DFT results

According to r2SCAN+rVV10, cubic LaTh3C4 [Pm-3m] has a cell volume (8 atoms) of 152.8 Å³.